{"compound": "WSeTe/Mo0.75W0.25Te2 vdW heterojunction", "method": "r2SCAN+rVV10 with HSE06 band edges", "remark": "this method failed a lab check: barrier for holes", "VBM of Mo0.75W0.25Te2 relative to WSeTe [eV]": -0.298}
{"compound": "CoFeRhO4", "space_group": "P4122", "method": "r2SCAN+U", "stiffness coefficient c11 [GPa]": 269, "stiffness coefficient c12 [GPa]": 142, "stiffness coefficient c13 [GPa]": 162, "stiffness coefficient c33 [GPa]": 256, "stiffness coefficient c44 [GPa]": 68.8, "stiffness coefficient c66 [GPa]": 45.4}
{"compound": "WMo", "space_group": "Cmme", "method": "r2SCAN", "400–700 nm absorption cross section per volume of a sphere in water in the small-particle limit [μm²/μm³]": 9.4, "700–1350 nm absorption cross section per volume of a sphere in water in the small-particle limit [μm²/μm³]": 5.1}
{"compound": "double perovskite CuIrO6Sr2", "method": "r2SCAN", "remark": "the magnetic order is undecided", "highest magnetic moment on any atom [μ_B]": 1.10, "saturation magnetisation μ_0M_s [T]": 0.00}
{"compound": "cubic zirconium(IV) carbide", "experiment": "Poisson's ratio = 0.19 (cubic), longitudinal speed of sound = 8.24 km/s (298 K), Debye temperature = 700 K (from elastic constants, per gram-atom of alloy)", "method": "r2SCAN", "Poisson's ratio νH in the Hill approximation": 0.202, "vL (polycrystal) [km/s]": 8.372, "vt (polycrystal) [km/s]": 5.116, "elastic Debye temperature θD [K]": 714.0}
{"compound": "NiRhAl3", "space_group": "Cmcm", "method": "TPSS", "remark": "doubtful: it includes the strain energy of another functional's geometry", "formation energy [eV per atom]": -0.67}
{"compound": "CuNiZn2", "space_group": "No. 225", "method": "r2SCAN", "formation energy [eV per atom]": -0.17}
{"compound": "BiInPb3 (42-3) surface", "space_group": "No. 8", "method": "r2SCAN+rVV10", "γ_surf [J m⁻²]": 0.50}
{"compound": "CdMnBr4", "space_group": "R-3m", "system": "Au substituting for Mn, 1 in 4", "method": "PBEsol+DMFT", "maximum dynamically screened moment of a d shell in the paramagnetic state [μ_B]": 4.875, "instantaneous d-shell moment (maximum over sites) [μ_B]": 4.887}
{"compound": "InMg2N4P", "space_group": "No. 31", "system": "nitrogen vacancy (V_N), site 4b at 0.21 0.82 0.1, in equilibrium with the phases into which the crystal would decompose", "method": "r2SCAN with HSE06 band edges", "ΔHf (EF = E_VBM + Eg/2) [eV]": 2.39}
{"compound": "Al2Te6Zn3", "space_group": "No. 146", "method": "r2SCAN", "formation energy [eV per atom]": -0.56}
{"compound": "I6TaTl", "space_group": "No. 15", "method": "r2SCAN+rVV10", "per-atom electron population of the occupied Tl(6s) states": 2.0, "occupied Tl 6s band centre relative to the VBM [eV]": -4.19, "per-atom electron population of the occupied Tl(6p) states": 1.0, "per-atom electron population of the occupied Ta(5d) states": 3.6, "per-atom electron population of the occupied I(5p) states": 5.2, "occupied I 5p band centre relative to the VBM [eV]": -1.82}
{"compound": "SSe2TeW2", "space_group": "No. 156", "method": "r2SCAN+rVV10", "calculated VBM–CBM gap [eV]": 0.78}
{"compound": "AlCo3Fe2 (10-12) surface", "space_group": "No. 164", "method": "r2SCAN", "γ_surf [J m⁻²]": 2.61}
{"compound": "CdN2Si", "space_group": "No. 122", "method": "r2SCAN", "average LO phonon energy [meV]": 74}
{"compound": "Al2CaPd4Zn", "space_group": "No. 166", "method": "r2SCAN", "interband imaginary permittivity ε″ at 0.5 eV": 86, "interband imaginary permittivity ε″ at 0.75 eV": 45, "interband imaginary permittivity ε″ at 1 eV": 17, "interband imaginary permittivity ε″ at 1.25 eV": 13, "interband imaginary permittivity ε″ at 1.5 eV": 11, "interband imaginary permittivity ε″ at 2 eV": 11}